Calculated properties

r2SCAN shifted to the HSE06 gap run on Mg3CrH8 (P212121, orthorhombic) finished: lowest photon energy with direct absorption coefficient α_dir ≥ 1 μm⁻¹ = 3.39 eV, computed optical absorption onset relative to E_g = 0.11 eV, lowest photon energy with direct absorption coefficient α_dir ≥ 10 μm⁻¹ = 3.65 eV, coefficient of direct absorption for 589 nm light = 0.00 per μm, maximum theoretical PV efficiency for a 0.5-micrometer-thick absorber (direct absorption only) = 1.8 %
r2SCAN+rVV10 run on fcc Co (111) grown on rhombohedral GeSb2Te4 (0001) finished: minimum interfacial distance = 2.63 Å, interface dipole potential step ΔV = 0.941 eV